DFT results

With r²SCAN+rVV10, we obtain for Ge₂SeS (No. 26) a unit cell volume of 179.0 Å³ and a number of atoms in the cell of 8.
Calculations on zinc-blende AlP with WC yield a unit cell volume of 163.9 Å³ and a number of formula units Z of 4.
With GGA-PBEsol, we obtain for TiMoN (No. 15) a unit cell volume (12 atoms) of 141.4 Å³ and a volume per atom of 11.78 Å³.
With HSE, we obtain for CaRhO₆Br (No. 149) a unit cell volume of 109.5 Å³, a number of formula units Z of 1 and a volume per atom of 12.16 Å³.
Calculations on Pb2SiC (R3m) with LDA yield a unit cell volume (hexagonal axes, 12 atoms) of 274.9 Å³.
Calculations on CuRuO₃ (No. 204) with r²SCAN yield a unit cell volume (40 atoms) of 400.8 Å³ and a volume per atom of 10.02 Å³.
Calculations on Ti₂RhPt (No. 123) with GGA-PBEsol yield a unit cell volume of 58.87 Å³ and a number of formula units Z of 1.
Calculations on Cs₂Rb₂NCl (No. 6) with LDA yield a unit cell volume (12 atoms) of 396.4 Å³.
Calculations on GdCu₂Si₂ (No. 139) with GGA-PBEsol yield a unit cell volume (Z = 2) of 154.6 Å³ and a volume per atom of 15.46 Å³.
Calculations on Be₃ZnO₃Se (No. 6) with SevenNet-0+D3(BJ) (machine-learned potential) yield a unit cell volume of 88.84 Å³ and a number of atoms in the cell of 8.
Calculations on Hf₂MoPd (No. 225) with LDA yield a unit cell volume (16 atoms) of 271.3 Å³.
With GGA-PBEsol, we obtain for CoPtSi₂ (No. 4) a unit cell volume of 99.47 Å³, a number of formula units Z of 2 and a volume per atom of 12.43 Å³.
Calculations on ThNI (No. 166) with r²SCAN+rVV10 yield a unit cell volume (hexagonal axes, 18 atoms) of 473.0 Å³.
Calculations on Sr₂Mg₃O₅ (No. 71) with HSE yield a unit cell volume (20 atoms) of 257.4 Å³ and a volume per atom of 12.87 Å³.
With GGA-PBEsol, we obtain for alpha-PbO2-type SnO₂ (No. 60) a unit cell volume of 143.6 Å³ and a number of atoms in the cell of 12.
Calculations on TaMoCo₆ (No. 123) with GGA-PBEsol yield a unit cell volume of 91.11 Å³, a number of formula units Z of 1 and a volume per atom of 11.39 Å³.
With LDA, we obtain for SnGeS₂ (No. 36) a unit cell volume of 345.2 Å³ and a number of formula units Z of 4.
With r²SCAN+U, we obtain for Li₃V₅O₁₀ (No. 2) a unit cell volume of 181.3 Å³, a number of atoms in the cell of 18 and a volume per atom of 10.07 Å³.
With r²SCAN, we obtain for BaGaSiH (No. 156) a unit cell volume of 83.00 Å³ and a number of atoms in the cell of 4.
Calculations on Li₂ZrF₆ (No. 15) with r²SCAN yield a unit cell volume of 365.4 Å³ and a number of formula units Z of 4.
With r²SCAN, we obtain for V₆Mo₁₃N₂₀ (No. 162) a unit cell volume of 1158 Å³ and a number of formula units Z of 3.
With r²SCAN+rVV10, we obtain for BiSc3O6 (R-3) a unit cell volume (hexagonal axes, Z = 6) of 800.4 Å³.
Calculations on Ga₄P₃As (No. 121) with LDA yield a unit cell volume of 329.7 Å³ and a number of formula units Z of 2.
With HSE, we obtain for TiHf4AlC2 (P-6m2) a unit cell volume of 133.8 Å³ and a number of atoms in the cell of 8.